DFT results

Formula; Space group; Functional; Largest atomic magnetic moment [μ_B]; Magnetic polarization J [T]; Fermi-level spin polarization magnitude [%]
Rh₂CuSb; Fm3̄m, no. 225; r2SCAN+rVV10; 0.10; 0.04; 28